crystal & space group & theory & result \\
\hline
Sn5C3 & R3m & PET-OMAD-S (machine-learned potential) & volume of the unit cell (hexagonal axes, Z = 3) 476.4 Å³ \\
NaAg4Sn2 & R-3m & SevenNet-0 (machine-learned potential) & volume of the conventional unit cell (hexagonal axes, Z = 3) 462.7 Å³ \\
LiMgZnMn3O8 & R3m & PBEsol & unit cell volume (hexagonal axes, 42 atoms) 410.2 Å³ \\
Ni2PtCl6 & P-3m1 & r2SCAN & volume of the unit cell 195.8 Å³; number of atoms in the cell 9; volume per atom 21.76 Å³ \\
Ba2TiSnO6 & P4/mmm & rigid-ion Morse (force field) & conventional cell volume 134.4 Å³; number of formula units Z 1 \\
CoNiGe2 & Pmn21 & PBEsol & unit cell volume 103.1 Å³; number of atoms in the cell 8; volume per atom 12.89 Å³ \\
PX-phase PbTiO3 & - & PET-OMAD-S (machine-learned potential) & unit-cell volume (40 atoms) 582.6 Å³ \\
Pd7Ag & Fm-3m & GFN1-xTB (tight binding) & conventional cell volume (Z = 4) 518.4 Å³; volume per atom 16.20 Å³ \\
VSiC2 & P63mc & PBE & conventional cell volume (8 atoms) 88.63 Å³ \\
Cs4Na4Tl4BiSb3 & R3m & r2SCAN & unit-cell volume (hexagonal axes, Z = 3) 1930 Å³ \\
K6Mn2Mo5O20 & P1 & r²SCAN+U & unit cell volume 584.8 Å³; number of formula units Z 1 \\
AuAsTe4 & C2/m & PET-OMat-S (machine-learned potential) & volume of the conventional unit cell 334.1 Å³; number of formula units Z 2 \\
SrGa4ThN6 & Cm & PBEsol & unit cell volume 331.2 Å³; number of atoms in the cell 24 \\
Ga3AlIn2N6 & P31m & r2SCAN & volume of the conventional unit cell (Z = 1) 149.9 Å³; volume per atom 12.49 Å³ \\
Ta8Ru & I4/mmm & r2SCAN & volume of the conventional unit cell (Z = 2) 313.8 Å³ \\
WP2 & Cmc21 & HISS & volume of the conventional unit cell 172.8 Å³; number of atoms in the cell 12 \\